CoNiSi2 (P21/m), (2+2) SL | GGA-PBEsol | mean distance from Ni to its 10 nearest neighbours: 2.471 Å | mean distance from Co to its 10 nearest neighbours: 2.469 Å